Calculations on Sn2Au2LaBa (11-20) (P-3m1, #164) (film thickness 9.6 Å) with DFT-r2SCAN yield a vacuum work function of 3.58 eV. With DFT-r2SCAN, we obtain for MoWO4 (10-1) (P-1, #2) a vacuum work function of 4.01 eV. Calculations on Nb2Hf2CN2 (010) (Imm2, #44) (film thickness 11.2 Å) with DFT-r2SCAN yield a vacuum work function of 3.23 eV. With DFT-r2SCAN, we obtain for IrRhY (101) (Imma, #74) (top layer a half-occupied layer of Ir, then Y) a vacuum work function of 3.10 eV.